Computed values

C7H3BaNO4 in C2/c
functional: r2SCAN+rVV10
hull distance: 190 meV atom⁻¹
cohesion energy: 5.80 eV per atom
mass per unit volume: 2.78 g cm⁻³

Ta2Ru2SbAs in Pm
functional: r2SCAN meta-GGA
hull distance: 19 meV atom⁻¹
cohesion energy: 6.13 eV per atom
mass per unit volume: 11.42 g cm⁻³
ΔE_f with SOC: -0.472 eV per atom

TlBiMnF6 in P-31c
functional: r2SCAN+U
hull distance: 94 meV atom⁻¹
mass per unit volume: 5.55 g cm⁻³
ΔE_f with SOC: -2.420 eV per atom

Rb3NaIrO4 in C2/c
functional: r2SCAN meta-GGA
hull distance: 2 meV atom⁻¹
cohesion energy: 3.80 eV per atom
mass per unit volume: 4.75 g cm⁻³
ΔE_f with SOC: -1.377 eV per atom

GdAgOSe in P4bm
functional: r2SCAN meta-GGA
hull distance: 1 meV atom⁻¹
cohesion energy: 5.20 eV per atom
mass per unit volume: 7.98 g cm⁻³

MnCr2Ti3(PO4)6 in P1
functional: r2SCAN+U
hull distance: 54 meV atom⁻¹
mass per unit volume: 3.24 g cm⁻³

Tl2BeSnS4 in I-4
functional: r2SCAN+rVV10
hull distance: 73 meV atom⁻¹
cohesion energy: 3.67 eV per atom
mass per unit volume: 5.67 g cm⁻³
ΔE_f with SOC: -0.584 eV per atom

SnO in Pbcm
functional: r2SCAN+rVV10
hull distance: 90 meV atom⁻¹
cohesion energy: 4.53 eV per atom
mass per unit volume: 6.31 g cm⁻³
ΔE_f with SOC: -1.363 eV per atom
experiment: SnO (P4/nmm): cohesive energy 837.1 kJ/mol (standard enthalpy of atomisation at 298 K), formation enthalpy -68.4 kcal/mol (single crystal, 298 K); SnO (tetragonal, P4/nmm): density 6.446 g/cm³ (273 K)

84R-silicon carbide
functional: r2SCAN meta-GGA
hull distance: 0.0 meV atom⁻¹
cohesion energy: 6.44 eV per atom
mass per unit volume: 3.22 g cm⁻³
experiment: density 3.21 g/cm³ (84R); SiC (phase not stated): cohesive energy 283 kcal/mol (heat of vaporization)

Ba2Mn(HPO4)2(H2PO4)2 in P2_1/c
functional: r2SCAN+U
hull distance: 0.0 meV atom⁻¹
mass per unit volume: 3.61 g cm⁻³

Ba6Tc3O14 in P3
functional: r2SCAN meta-GGA
hull distance: 80 meV atom⁻¹
cohesion energy: 5.50 eV per atom
mass per unit volume: 5.35 g cm⁻³

LiGdCl4 in I4_1/a
functional: r2SCAN meta-GGA
hull distance: 1 meV atom⁻¹
cohesion energy: 4.22 eV per atom
mass per unit volume: 3.68 g cm⁻³

FrPu2Cl7 in Cmmm
functional: r2SCAN+U
hull distance: 3 meV atom⁻¹
mass per unit volume: 4.71 g cm⁻³

LaAc2P3 in Immm
functional: r2SCAN+rVV10
hull distance: 10 meV atom⁻¹
cohesion energy: 5.52 eV per atom
mass per unit volume: 6.33 g cm⁻³
ΔE_f with SOC: -1.760 eV per atom

Ag3TaSe4 in P-43m
functional: r2SCAN+rVV10
hull distance: 11 meV atom⁻¹
cohesion energy: 4.01 eV per atom
mass per unit volume: 5.85 g cm⁻³
ΔE_f with SOC: -0.423 eV per atom

CsAc(HF2)2F2 in C2/c
functional: r2SCAN meta-GGA
hull distance: 54 meV atom⁻¹
cohesion energy: 4.51 eV per atom
mass per unit volume: 5.32 g cm⁻³
ΔE_f with SOC: -3.097 eV per atom

Na3TmSi2O7 in P63
functional: r2SCAN meta-GGA
remark: 4f levels left out
hull distance: 9 meV atom⁻¹
mass per unit volume: 3.91 g cm⁻³

NiMn3O8 in R-3m
functional: r2SCAN+U
hull distance: 122 meV atom⁻¹
mass per unit volume: 4.54 g cm⁻³

Na3Ac2BiS6 in C2/m
functional: r2SCAN+rVV10
hull distance: 5 meV atom⁻¹
cohesion energy: 4.37 eV per atom
mass per unit volume: 4.96 g cm⁻³
ΔE_f with SOC: -1.668 eV per atom

ScAlCO in R-3m
functional: r2SCAN meta-GGA
hull distance: 15 meV atom⁻¹
cohesion energy: 6.43 eV per atom
mass per unit volume: 3.58 g cm⁻³

Li2Ba2NpS5 in C2/m
functional: r2SCAN meta-GGA
hull distance: 0.0 meV atom⁻¹
cohesion energy: 4.69 eV per atom
mass per unit volume: 4.64 g cm⁻³
ΔE_f with SOC: -2.054 eV per atom

CaLa2NpN4 in Fmm2
functional: r2SCAN meta-GGA
hull distance: 40 meV atom⁻¹
cohesion energy: 5.67 eV per atom
mass per unit volume: 7.40 g cm⁻³
ΔE_f with SOC: -1.495 eV per atom

CaNiF4 in C2/c
functional: r2SCAN+U
hull distance: 73 meV atom⁻¹
mass per unit volume: 3.96 g cm⁻³

Sr2La2MgTi3O12 in P1
functional: r2SCAN meta-GGA
hull distance: 16 meV atom⁻¹
cohesion energy: 6.56 eV per atom
mass per unit volume: 5.59 g cm⁻³

NiFe2(PO4)2 in P2_1
functional: r2SCAN+U
hull distance: 15 meV atom⁻¹
mass per unit volume: 4.07 g cm⁻³

Rb3LaPu2S6 in C2/m
functional: r2SCAN+rVV10
hull distance: 1 meV atom⁻¹
cohesion energy: 4.75 eV per atom
mass per unit volume: 5.12 g cm⁻³
ΔE_f with SOC: -2.019 eV per atom

RbK3F4 in Cmmm
functional: r2SCAN meta-GGA
hull distance: 7 meV atom⁻¹
cohesion energy: 3.76 eV per atom
mass per unit volume: 2.94 g cm⁻³

NaTlOsCl6 in C2
functional: r2SCAN+rVV10
hull distance: 74 meV atom⁻¹
cohesion energy: 3.32 eV per atom
mass per unit volume: 4.16 g cm⁻³
ΔE_f with SOC: -1.091 eV per atom

Ba3BPS7 in Pnma
functional: r2SCAN+rVV10
hull distance: 0.0 meV atom⁻¹
cohesion energy: 4.77 eV per atom
mass per unit volume: 3.67 g cm⁻³

Sr2Cu2NpS5 in C2/m
functional: r2SCAN meta-GGA
hull distance: 0.0 meV atom⁻¹
cohesion energy: 4.74 eV per atom
mass per unit volume: 5.35 g cm⁻³
ΔE_f with SOC: -1.683 eV per atom

LiCa2LaTe4 in P2/m
functional: r2SCAN+rVV10
hull distance: 36 meV atom⁻¹
cohesion energy: 4.27 eV per atom
mass per unit volume: 4.78 g cm⁻³
ΔE_f with SOC: -1.729 eV per atom

RbSr2SbO5 in Immm
functional: r2SCAN meta-GGA
hull distance: 0.0 meV atom⁻¹
cohesion energy: 4.74 eV per atom
mass per unit volume: 5.31 g cm⁻³
ΔE_f with SOC: -2.392 eV per atom